Task: estimate the r2SCAN+U result for MoMnF₆ (P-1, #2).
Answer: distance to the next valence band of its spin 0.11 eV

Q: What does r2SCAN+rVV10 give for C₁₄H₁₀Au₂CuN₆ (P2₁/c, #14)?
A: The distance to the next valence band of its spin is 0.00 eV and the distance to the valence top of the other spin is 0.01 eV.